Calculated properties

Q: What does r²SCAN give for Ag3PO4 in P-4b2, no. 117?
A: The unit cell volume is 219.7 Å³ and the number of atoms in the cell is 16.